With DFT-r2SCAN, we obtain for Hf$_2$FeAl (P4/mmm) a permittivity at 633 nm (ε1) of 11 and a permittivity at 633 nm (ε2) of 25. Calculations on Cs$_3$AmO$_2$Cl$_4$ (C2/c) with r2SCAN+rVV10 yield a field gradient Vzz (O) of 3.90 ×10²¹ V/m², a field gradient's asymmetry (O) of 0.02, a quadrupole coupling size (O) of 2.41 MHz and a highest NQR line (O) of 0.724 MHz. Calculations on Li$_3$SmI$_6$ (C2/m) with DFT-HSE06 (remark: 4f levels left out) yield a computed least direct gap of 3.95 eV. With DD-r2SCANH with spin-orbit coupling, we obtain for XeNO3F (P21/c) a computed band gap of 6.37 eV. Calculations on CsDyBeTe3 (Cmcm) with PBEsol, with HSE06's band energies yield a momentum relaxation time of holes of 8 fs, a size of the Seebeck coefficient with 10¹⁸ holes per cm³, by that model of 460 μV/K, a holes' density-of-states mass on HSE06's bands of 0.77 mₑ and a weighted hole mobility of 22 cm²/(V s). Calculations on a H interstitial defect (H$_{\mathrm{i}}$) in beta-Si$_3$N$_4$ with DFT-r2SCAN yield a binding energy of one added H atom of -2.43 eV, a volume that one added H atom takes up of 0.5 Å³ and a change of the cell's net moment with one H atom added of 1 μB. With DFT-r2SCAN, we obtain for Sb-121 Moessbauer spectrometry of lapieite (CuNiSbS$_3$) an isomer shift against InSb (Sb) of -4.73 mm/s, a quadrupole coupling (Sb) of 9.87 mm/s, a field gradient Vzz (Sb) of -22.5 ×10²¹ V/m² and a field gradient's asymmetry (Sb) of 0.42. With DFT-r2SCAN, we obtain for Gd$_3$Zn$_{11}$(103) surface (Immm) a surface energy of 1.29 J/m². With DFT-r2SCAN, we obtain for In substituting for Hg in CdHgZnS3 (P21) (1 in 6) a lattice constant a of 7.048 Å, a lattice constant b of 6.593 Å, a lattice constant c of 7.048 Å, a mean distance from the doped site to its 4 nearest neighbours of 2.538 Å and a change in volume per atom of 0.921 %. Calculations on Mg$_4$CoNiO$_6$ (C2/m) with DFT-HSE06 yield a density of 4.626 g/cm³, a mean distance to the nearest neighbour of 2.093 Å, a lattice constant a of 15.40 Å, a lattice constant b of 2.978 Å, a lattice constant c of 5.162 Å and a β of the conventional cell of 109.5 °. With r2SCAN+rVV10, we obtain for AgRh$_2$Te$_4$ (Fd-3m) a nearest neighbours (Rh–Te) of 2.65 Å and a nearest neighbours (Ag–Te) of 2.72 Å. With DFT-r2SCAN, we obtain for CaLa$_3$Rh$_2$ (C2/m) a mean Bader charge (Ca) of 1.19 e, a mean Bader charge (La) of 0.96 e and a mean Bader charge (Rh) of -2.03 e. Calculations on Im-3m W(100) grown on Fm-3m SrSe(100) with r2SCAN+rVV10 (remark: this method failed a lab check: work of separation) yield a work of separation of 1.38 J/m². With DFT-r2SCAN, we obtain for Ho$_2$Ge$_2$O$_7$ pyrogermanate a hole mass (in the ab plane) of 22 m_e and a hole mass (along c) of 9.1 m_e. Calculations on a Te-site vacancy (V$_{\mathrm{Te}}$) in wurtzite ZnTe (in the growth that favours it most) with r2SCAN+rVV10 with HSE06 band edges (remark: further charges may be stable) yield a formation energy with Fermi level at valence band top (charge +2) of 0.93 eV, a formation energy with Fermi level at valence band top (charge +1) of 2.13 eV, a formation energy with Fermi level at valence band top (charge 0) of 2.45 eV, a formation energy with Fermi level at valence band top (charge -1) of 4.01 eV and a formation energy with Fermi level at valence band top (charge -2) of 5.37 eV. With r2SCAN+rVV10, we obtain for Rb10Te4S (I4/m) a nearest neighbours (Rb–S) of 3.43 Å and a nearest neighbours (Rb–Te) of 3.63 Å. Calculations on Im-3m Ir3Ge7(100) on P42/nmc HgI2(001) with r2SCAN+rVV10 (remark: this method failed a lab check: work of separation) yield a work of separation of 0.602 J/m². With HSE06+SOC, we obtain for the CdSeTe (12.5% Te)–Hg$_{0.5625}$Zn$_{0.4375}$S$_{0.375}$Te$_{0.625}$ heterointerface on a (110) GaSb substrate an electron barrier from the first layer into the second of -0.213 eV, a hole barrier from the first layer into the second of -0.440 eV, a computed first layer's gap of 1.238 eV and a computed second layer's gap of 0.584 eV. Calculations on Fm-3m NbN(100) on I41/amd WB(112), fit 2 with r2SCAN+rVV10 yield a work of separation of 3.14 J/m², a shortest distance across of 2.23 Å and a contact potential of -1.71 eV. Calculations on Y$_2$AlCrO$_6$(010) surface (P2$_1$/c) (outermost layer 2 O, subsurface Y, from the bulk band edges) with DFT-HSE06 yield a surface electron affinity of 1.56 eV. Calculations on BaMnRhO$_6$ (P312) with DFT-r2SCAN yield a mean Bader basin volume (Ba) of 25.5 Å³, a mean Bader basin volume (Mn) of 6.5 Å³, a mean Bader basin volume (Rh) of 10.0 Å³ and a mean Bader basin volume (O) of 14.3 Å³. Calculations on Bi$_3$O$_4$Cl (C2/c) with DFT-r2SCAN yield an elastic constant (C46) of -2.6 GPa. Calculations on electrons in CH4N3Rb (Pnma) with r2SCAN+SOC yield a highest power factor over relaxation time (300 K) of 23 ×10¹⁰ W/(m K² s), a highest power factor over relaxation time (600 K) of 41 ×10¹⁰ W/(m K² s) and a highest power factor over relaxation time (900 K) of 51 ×10¹⁰ W/(m K² s). With DFT-HSE06, we obtain for YBO$_2$Se (Cmc2$_1$) an electronic permittivity of 3.80, a refractive index of 1.95, a birefringence of 0.347, a reflectance below the gap of 0.104 and an electronic polarisability of 11.2 Å³ per formula unit. Calculations on Cu3Mg3(AsO4)4 (P21/c) with r2SCAN+U yield a nearest neighbours (As–O) of 1.64 Å, a nearest neighbours (Cu–O) of 1.92 Å and a nearest neighbours (Mg–O) of 1.94 Å. Calculations on GdIrBr$_6$ (C2) with r2SCAN+rVV10 yield a site moments (Gd) of 6.96 μB. With DFT-r2SCAN, we obtain for CrPd$_9$Ga$_2$ (P4/mmm) a states at the Fermi level per eV per atom of its element (Cr 3d) of 1.07, a states at the Fermi level per eV per atom of its element (Pd 4d) of 0.81, a states at the Fermi level per eV per atom of its element (Ga 4s) of 0.14 and a states at the Fermi level per eV per atom of its element (Ga 4p) of 0.12. With PET-MAD-S 1.6 (machine-learned potential), we obtain for KGaTe$_2$ (I4/mcm) a shear modulus (Hill average) of 14.01 GPa, a Young's modulus (Hill average) of 34.37 GPa, an elastic constant C11 of 35.47 GPa, an elastic constant C12 of 13.80 GPa, an elastic constant C13 of 7.75 GPa and an elastic constant C33 of 61.72 GPa. Calculations on Fe$_5$Ni$_7$(312) surface (C2/m) with DFT-r2SCAN yield an adsorption energy of whole H2S in r2SCAN of -0.63 eV. Calculations on amorphous Te-As-Ge-Si-Se (27 at.% As, 18 at.% Ge, 10 at.% Si and 8.1 at.% Se, balance Te) with a learned potential yield a density of 4.777 g/cm³, a number density of 32.11 atoms/nm³ and a mean coordination of 2.869. Calculations on YGaSi (I4$_1$md) with DFT-r2SCAN yield an absorption of a small sphere in water (400 to 700 nm) of 16 μm²/μm³ and an absorption of a small sphere in water (700 to 1350 nm) of 4.9 μm²/μm³. Calculations on IrZn (P-6m2) with DFT-PBEsol yield a net magnetic moment of 0.00 μB per atom.